Simulation summary

| Crystal | Symmetry | Functional | Remark | Result |
|---|---|---|---|---|
| Rb3Ga2F9 | P63/mmc, #194 | r²SCAN | - | unit cell volume (Z = 2) 475.7 Å³; volume per atom 16.99 Å³ |
| Ba2FeWO6 double perovskite | Fm-3m, #225 | r²SCAN+U | - | unit cell volume 544.0 Å³; number of formula units Z 4 |
| BePdF6 | R-3, #148 | GGA-PBE | - | unit cell volume (hexagonal axes, 24 atoms) 257.8 Å³ |
| defect stannite ZnIn2Se4 | I-42m, #121 | PBE+D4 | - | unit cell volume 378.1 Å³; number of formula units Z 2 |
| La4SnTe2S | Imma | r²SCAN+rVV10 | - | unit cell volume 1029 Å³; number of formula units Z 4; volume per atom 32.17 Å³ |
| Li2Fe2(PO4)(P2O7) | Amm2, #38 | r²SCAN+U | - | unit cell volume (Z = 2) 391.7 Å³; volume per atom 10.88 Å³ |
| Sr5AuBi3 | P63/mcm, #193 | r²SCAN+rVV10 | - | unit cell volume (Z = 2) 621.7 Å³ |
| MoMnNi2 | Pmmm, #47 | MACE-MPA-0 (machine-learned potential) | not the ground state | unit cell volume 49.83 Å³; number of atoms in the cell 4 |
| Al4BP5 | Cm | GFN1-xTB (tight binding) | - | unit cell volume 388.7 Å³; number of atoms in the cell 20; volume per atom 19.43 Å³ |
| Cd2HfSnO6 | R3, #146 | GGA-PBE | - | unit cell volume (hexagonal axes) 405.5 Å³; number of atoms in the cell 30 |
| AlB2As3 | P-3m1, #164 | PBE+D3(BJ) | - | unit cell volume (Z = 2) 193.6 Å³; volume per atom 16.14 Å³ |
| C6H2Br4 | P21/c, #14 | PET-MAD-S 1.6+D3(BJ) (machine-learned potential) | - | unit cell volume 432.7 Å³; number of atoms in the cell 24 |